Calculated properties

Within GGA-PBEsol, Ag4Au4Ge [I4/mmm, tetragonal] is found to have a lowest optical phonon at the zone centre (negative if imaginary) of 60.34 cm⁻¹.
InBPAs [Pmm2, orthorhombic] was studied in GGA-PBEsol, where its lowest optical phonon at the zone centre (negative if imaginary) equals 73.52 cm⁻¹.
BaSrSn2N4 [I-4, tetragonal] (under uniaxial strain of +0.5% in the [110] direction) was studied in r2SCAN meta-GGA, where its lowest optical phonon at the zone centre (negative if imaginary) equals 105.0 cm⁻¹, its mean electronic relative permittivity equals 6.064 and its long-wavelength refractive index (mean over directions) equals 2.463.
LaMnSbO6 [P312] was studied in MACE-MPA-0 (machine-learned potential), where its lowest optical phonon at the zone centre (negative if imaginary) equals 107.9 cm⁻¹.